First-principles data

When Ba2IrPdO6 [Fm-3m] is calculated with r²SCAN, the unit cell volume is 544.7 Å³ and the number of formula units Z is 4.

When PdPtIn2 [Fm-3m] is calculated with r²SCAN+rVV10, the unit cell volume is 277.0 Å³ and the number of atoms in the cell is 16.

When Mg2Ti4CN [P-3m1] is calculated with PET-OMAD-S (machine-learned potential), the conventional cell volume is 116.9 Å³ and the number of formula units Z is 1.

When In3AlP2Bi2 [P1] is calculated with SevenNet-0 (machine-learned potential), the unit cell volume is 494.4 Å³ and the number of formula units Z is 2.

We ran PBE on Y3Ag3Pb2Si [P-62m] and found that its cell volume V is 211.0 Å³, its number of atoms in the cell is 9 and its volume per atom is 23.44 Å³.

When DyMg3 [Fm-3m] is calculated with r²SCAN, the conventional cell volume (16 atoms) is 386.4 Å³ and the volume per atom is 24.15 Å³.

We ran PBEsol on CaCo3V4O12 [Im-3] (remark: doubtful) and found that its volume of the unit cell (Z = 2) is 375.8 Å³.

We ran r²SCAN on stillwellite-type LaSiBO5 [P31] and found that its volume of the conventional unit cell is 277.0 Å³ and its number of formula units Z is 3.

We ran PBEsol on double perovskite Ba2YbRuO6 and found that its conventional cell volume (40 atoms) is 560.5 Å³.

We ran r²SCAN+rVV10 on La2MgBi4 [P-4m2] and found that its conventional cell volume is 228.1 Å³ and its number of atoms in the cell is 7.

When CsMn2P2 [I4/mmm] is calculated with r²SCAN, the conventional cell volume (Z = 2) is 243.5 Å³ and the volume per atom is 24.35 Å³.

When β-MgAgSb is calculated with optB88-vdW, the volume of the unit cell (Z = 2) is 135.3 Å³.

We ran r²SCAN on Hf2ZrRh [P4/mmm] and found that its unit cell volume (4 atoms) is 79.04 Å³ and its volume per atom is 19.76 Å³.

We ran PET-MAD-S 1.6 (machine-learned potential) on TaRu5 [P4/mmm] and found that its volume of the unit cell is 85.79 Å³ and its number of atoms in the cell is 6.

When Y2Ag3 [I4/mmm] is calculated with HSE06, the volume of the unit cell is 227.0 Å³, the number of atoms in the cell is 10 and the volume per atom is 22.70 Å³.

We ran PBE on CoPd2Ni [Cmmm] and found that its conventional cell volume (Z = 2) is 106.3 Å³.